Calculated properties

TlIn₃Br₈ (space group No. 12) by r²SCAN+rVV10 → hole mass (at 19° from the normal to the bc plane) 2.8 m_e, hole mass (at 19° from c) 5.0 m_e, hole mass (along b) 7.2 m_e
SrAg₂MgF₆ (space group No. 14) by DFT-r2SCAN → hole mass (along b) 6.6 m_e, hole mass (at 3° from a) 10 m_e
Zn₂P₂Se₆ (space group No. 148) by r²SCAN+rVV10 → hole mass (in the ab plane) 0.46 m_e
VSe₂ (space group No. 160) by r²SCAN+rVV10 → hole mass (in the ab plane) 1.7 m_e, hole mass (along c) 1.6 m_e
C₇H₈O₄ (space group No. 14) by r²SCAN+rVV10 → hole mass (along b) 2.5 m_e, hole mass (at 4° from a) 46 m_e
CaSc₂TiO₆ (space group No. 146) by DFT-r2SCAN → hole mass (in the ab plane) 2.5 m_e, hole mass (along c) 4.5 m_e
C₁₉H₁₄F₃N₃ (space group No. 2) by r²SCAN+rVV10 → hole mass (at 14° from [1−1−1]) 8.3 m_e, hole mass (at 11° from [11−1]) 19 m_e
Mg14ZnNiO16 (space group Pmmm) by r²SCAN+U → hole mass (along c) 0.85 m_e, hole mass (along a) 2.3 m_e
LaMg₂H₇ (space group No. 92) by DFT-r2SCAN → hole mass (in the ab plane) 2.2 m_e, hole mass (along c) 0.73 m_e
C₁₀H₁₂O₄ (space group No. 2) by r²SCAN+rVV10 → hole mass (at 25° from [10−1]) 0.88 m_e, hole mass (at 10° from b) 3.5 m_e, hole mass (at 17° from [111]) 10 m_e
SrB₄Se₇ (space group No. 31) by DFT-r2SCAN → hole mass (along b) 1.0 m_e, hole mass (along c) 1.4 m_e, hole mass (along a) 7.7 m_e
SiAs (space group No. 36) by r²SCAN+rVV10 → hole mass (along c) 1.1 m_e, hole mass (along a) 1.3 m_e, hole mass (along b) 2.5 m_e
RbHSeO₄ (space group No. 1) by DFT-r2SCAN → hole mass (at 24° from [110]) 37 m_e
ordered Ba₀.₅Sr₀.₅WO₄ (space group No. 119) by DFT-r2SCAN → hole mass (in the ab plane) 3.4 m_e, hole mass (along c) 4.9 m_e
Ba₂MnTiO₆ (space group No. 166) by r²SCAN+U → hole mass (in the ab plane) 3.1 m_e, hole mass (along c) 3.7 m_e
Bi(NO3)(SeO3) (space group C2/c) by r²SCAN+rVV10 → hole mass (at 7° from the normal to the bc plane) 2.4 m_e, hole mass (along b) 2.6 m_e, hole mass (at 7° from c) 6.6 m_e